We ran DFT (r2SCAN) on rhombohedral ZrAu4Zn3 (R-3m, No. 166) and found that its field gradient Vzz (Zr) is -1.61 ×10²¹ V/m², its field gradient's asymmetry (Zr) is 0.00, its quadrupole coupling size (Zr) is 6.87 MHz and its highest NQR line (Zr) is 2.06 MHz.

We ran DFT (r2SCAN) on orthorhombic ScPt5 (Cmmm, No. 65) and found that its field gradient Vzz (Sc) is 1.02 ×10²¹ V/m², its field gradient's asymmetry (Sc) is 0.15, its quadrupole coupling size (Sc) is 5.41 MHz and its highest NQR line (Sc) is 1.16 MHz.

We ran DFT (r2SCAN) on hexagonal IrNb3Te6 (P6322, No. 182) and found that its field gradient Vzz (Te) is 22.6 ×10²¹ V/m² and its field gradient's asymmetry (Te) is 0.28.

When monoclinic YAu2Ga3 (C2/m, No. 12) is calculated with DFT (r2SCAN), the field gradient Vzz (Y) is 4.57 ×10²¹ V/m² and the field gradient's asymmetry (Y) is 0.18.